Crystal & Space group & Theory & Remark & Result & expt. \\
\hline
InTaN2 & I-42d & r²SCAN+rVV10 & - & mass per unit volume 7.35 g/cc; energy relative to competing phases 333 meV/atom; energy of cohesion 5.71 eV per atom & - \\
BaPt2B2 & I4/mmm & DFT-LDA & - & mass per unit volume 10.85 g/cc; energy relative to competing phases 258 meV/atom; total density of states (TDOS) at EF 0.27 per eV per atom & - \\
amorphous Al51Si39K10 oxide & - & r²SCAN+rVV10 & a learned potential made the glass & dens. 2.52 g/cc & - \\
Lu2InSi2 & Pbam & r2SCAN meta-GGA & - & mass per unit volume 8.45 g/cc; energy of cohesion 4.72 eV per atom; total density of states (TDOS) at EF 0.30 per eV per atom & - \\
tantalum hafnium germanium tungsten oxide glass (Ta0.37Hf0.35Ge0.22W0.06O2.245) & - & r²SCAN+rVV10 & a learned potential made the glass & dens. 7.16 g/cc & - \\
scheelite-type YAsO4 & I41/a, No. 88 & r²SCAN+rVV10 & - & mass per unit volume 5.46 g/cc; energy relative to competing phases -208 meV/atom; energy of cohesion 5.82 eV per atom & YAsO4 (chernovite, I41/amd): density = 4.866 g/cm³ (single crystal, calculated from X-ray cell) \\
Ni1 V1 Y1 & P-4m2, No. 115 & r2SCAN meta-GGA & - & mass per unit volume 6.34 g/cc; energy relative to competing phases 204 meV/atom; energy of cohesion 4.53 eV per atom; total density of states (TDOS) at EF 0.98 per eV per atom & - \\
Au2 Sb2 Sr1 & P21/m, No. 11 & r²SCAN+rVV10 & - & mass per unit volume 9.49 g/cc; energy relative to competing phases 43 meV/atom; energy of cohesion 3.61 eV per atom; total density of states (TDOS) at EF 0.26 per eV per atom & - \\
RbLa2CuS4 & Cmcm & r2SCAN meta-GGA & - & mass per unit volume 4.34 g/cc; energy relative to competing phases -10 meV/atom; energy of cohesion 4.99 eV per atom & - \\
Pd3Ge & I4/mcm & r2SCAN meta-GGA & - & mass per unit volume 10.93 g/cc; energy relative to competing phases 21 meV/atom; energy of cohesion 4.46 eV per atom; total density of states (TDOS) at EF 0.15 per eV per atom & - \\
S-Se-Ge glass (35 at.% Se and 30 at.% Ge, balance S) & - & r²SCAN+rVV10 & a learned potential made the glass & mass density ρm 3.413 g/cc; Young's modulus 15.145 GPa; mean coordination number (MCN) 2.603; mean bond distance 2.300 Å; formation energy E_f -0.224 eV per atom & - \\
K2Ba4Hf4RuOsO18 & P2/m & r2SCAN meta-GGA & - & mass per unit volume 7.74 g/cc; energy relative to competing phases -6 meV/atom; energy of cohesion 6.29 eV per atom & - \\
Mg2PdAgGeSb & I212121 & r²SCAN+rVV10 & - & mass per unit volume 6.26 g/cc; energy relative to competing phases 84 meV/atom; energy of cohesion 3.35 eV per atom; total density of states (TDOS) at EF 0.36 per eV per atom & - \\
Ga2 Ge1 Mg1 N4 & I-42m, No. 121 & r2SCAN meta-GGA & - & mass per unit volume 5.27 g/cc; energy relative to competing phases 24 meV/atom; energy of cohesion 4.47 eV per atom & - \\
Co2 Sb2 Se5 & Pmn21, No. 31 & r²SCAN+rVV10 & - & mass per unit volume 6.60 g/cc; energy relative to competing phases 38 meV/atom; energy of cohesion 3.52 eV per atom; total density of states (TDOS) at EF 0.19 per eV per atom & - \\
Al1 Ga1 La2 O6 & R-3, No. 148 & r2SCAN meta-GGA & - & mass per unit volume 6.88 g/cc; energy relative to competing phases 5 meV/atom; energy of cohesion 6.41 eV per atom & - \\
As4 Si3 Te12 & I-43d, No. 220 & r²SCAN+rVV10 & - & mass per unit volume 3.95 g/cc; energy relative to competing phases 120 meV/atom; energy of cohesion 2.91 eV per atom & - \\
HfZrIr2 & Amm2 & r2SCAN meta-GGA & - & mass per unit volume 15.11 g/cc; energy relative to competing phases 68 meV/atom; energy of cohesion 7.54 eV per atom; total density of states (TDOS) at EF 0.57 per eV per atom & - \\
Ge5 Mn3 & P-4n2, No. 118 & r2SCAN meta-GGA & - & mass per unit volume 7.28 g/cc; energy relative to competing phases 151 meV/atom; energy of cohesion 3.60 eV per atom; total density of states (TDOS) at EF 0.56 per eV per atom & - \\
Bi2 Ca1 O1 Ti2 & P4/mmm, No. 123 & r2SCAN meta-GGA & - & mass per unit volume 7.07 g/cc; energy relative to competing phases 54 meV/atom; energy of cohesion 4.44 eV per atom; total density of states (TDOS) at EF 0.24 per eV per atom & - \\
TiGeO4 & Cmmm & r²SCAN+rVV10 & - & mass per unit volume 5.20 g/cc; energy relative to competing phases 13 meV/atom; energy of cohesion 6.02 eV per atom & - \\
F5 O7 Ta4 & C2/m, No. 12 & r2SCAN meta-GGA & - & mass per unit volume 6.29 g/cc; energy relative to competing phases 12 meV/atom; energy of cohesion 6.76 eV per atom; total density of states (TDOS) at EF 0.25 per eV per atom & - \\
As3 Te2 & R-3m, No. 166 & vdW-DF3-opt2 & - & mass per unit volume 6.29 g/cc; energy relative to competing phases 50 meV/atom; total density of states (TDOS) at EF 0.53 per eV per atom & - \\
Cu1 In1 Mg1 & F-43m, No. 216 & r2SCAN meta-GGA & - & mass per unit volume 5.619 g/cc; ⟨dNN⟩ 2.689 Å; lattice constant a 6.211 Å; mean distance d_avg of the 8 nearest atoms from the Cu site 2.689 Å & - \\